r²SCAN run on Pd-Pt-Zn compound PdPt5Zn6 [P2/m, #10] (remark: metallic, and in good metals electrons carry most of the heat) finished: Pugh's ratio B/G = 2.69, longitudinal sound velocity vL = 4.45 km/s, vt = 2.22 km/s, Debye velocity = 2.49 km/s, Debye temperature = 307 K, κph,min = 0.85 W/mK
r²SCAN+rVV10 run on InAu2AsSe4 [P1, #1] finished: Pugh's ratio B/G = 2.20, longitudinal sound velocity vL = 2.30 km/s, vt = 1.23 km/s, Debye velocity = 1.37 km/s, Debye temperature = 139 K, κph,min = 0.31 W/mK
r²SCAN run on orthorhombic dicalcium stannide finished: Pugh's ratio B/G = 1.68, longitudinal sound velocity vL = 4.12 km/s, vt = 2.37 km/s, Debye velocity = 2.63 km/s, Debye temperature = 247 K, κph,min = 0.49 W/mK
r²SCAN run on Y7Ir2Te2 (yttrium iridium telluride) [Imm2, #44] (remark: metallic, and in good metals electrons carry most of the heat) finished: Pugh's ratio B/G = 2.10, longitudinal sound velocity vL = 3.97 km/s, vt = 2.15 km/s, Debye velocity = 2.39 km/s, Debye temperature = 238 K, κph,min = 0.51 W/mK
r²SCAN run on SrMgZn3 [P42/mmc] (remark: metallic, and in good metals electrons carry most of the heat) finished: Pugh's ratio B/G = 2.54, longitudinal sound velocity vL = 3.89 km/s, vt = 1.98 km/s, Debye velocity = 2.21 km/s, Debye temperature = 236 K, κph,min = 0.56 W/mK
r²SCAN run on Mg-Zr-Rh compound MgZr2Rh2 [P4/mbm, #127] (remark: metallic, and in good metals electrons carry most of the heat) finished: Pugh's ratio B/G = 3.48, longitudinal sound velocity vL = 5.06 km/s, vt = 2.31 km/s, Debye velocity = 2.60 km/s, Debye temperature = 292 K, κph,min = 0.76 W/mK
r²SCAN run on Sr2PdIn8 [P4/mmm] (remark: metallic, and in good metals electrons carry most of the heat) finished: Pugh's ratio B/G = 1.71, longitudinal sound velocity vL = 3.44 km/s, vt = 1.97 km/s, Debye velocity = 2.19 km/s, Debye temperature = 220 K, κph,min = 0.47 W/mK
r²SCAN run on V3Zn2C (vanadium zinc carbide) [P4132, #213] (remark: metallic, and in good metals electrons carry most of the heat) finished: Pugh's ratio B/G = 1.59, longitudinal sound velocity vL = 7.28 km/s, vt = 4.26 km/s, Debye velocity = 4.72 km/s, Debye temperature = 616 K, κph,min = 1.7 W/mK
r²SCAN run on Ag2GaBS4 [I-4] finished: Pugh's ratio B/G = 3.74, longitudinal sound velocity vL = 4.83 km/s, vt = 2.14 km/s, Debye velocity = 2.42 km/s, Debye temperature = 271 K, κph,min = 0.72 W/mK
r²SCAN run on cubic rubidium perchlorate finished: Pugh's ratio B/G = 1.81, longitudinal sound velocity vL = 3.18 km/s, vt = 1.79 km/s, Debye velocity = 1.99 km/s, Debye temperature = 225 K, κph,min = 0.54 W/mK
r²SCAN run on Ta-V-Mo compound TaV5Mo6 [Immm, #71] (remark: metallic, and in good metals electrons carry most of the heat) finished: Pugh's ratio B/G = 3.55, longitudinal sound velocity vL = 5.85 km/s, vt = 2.65 km/s, Debye velocity = 2.98 km/s, Debye temperature = 362 K, κph,min = 1.0 W/mK
r²SCAN run on AuAsO3 [C2/m, #12] finished: Pugh's ratio B/G = 2.77, longitudinal sound velocity vL = 4.64 km/s, vt = 2.29 km/s, Debye velocity = 2.57 km/s, Debye temperature = 327 K, κph,min = 0.94 W/mK
r²SCAN run on La2NiN (lanthanum nickel nitride) [Cmcm, #63] (remark: metallic, and in good metals electrons carry most of the heat) finished: Pugh's ratio B/G = 2.26, longitudinal sound velocity vL = 4.27 km/s, vt = 2.25 km/s, Debye velocity = 2.52 km/s, Debye temperature = 274 K, κph,min = 0.65 W/mK
r²SCAN run on Zr-Rh-Pd compound Zr3Rh2Pd [P4/mmm, #123] (remark: metallic, and in good metals electrons carry most of the heat) finished: Pugh's ratio B/G = 7.24, longitudinal sound velocity vL = 4.65 km/s, vt = 1.59 km/s, Debye velocity = 1.80 km/s, Debye temperature = 205 K, κph,min = 0.63 W/mK
r²SCAN+rVV10 run on C4H6ON2S2 [P-1, #2] finished: Pugh's ratio B/G = 3.06, longitudinal sound velocity vL = 3.21 km/s, vt = 1.53 km/s, Debye velocity = 1.72 km/s, Debye temperature = 229 K, κph,min = 0.70 W/mK
r²SCAN run on Ba2Zn4Ga [P21/m] (remark: metallic, and in good metals electrons carry most of the heat) finished: Pugh's ratio B/G = 3.17, longitudinal sound velocity vL = 2.91 km/s, vt = 1.37 km/s, Debye velocity = 1.54 km/s, Debye temperature = 156 K, κph,min = 0.36 W/mK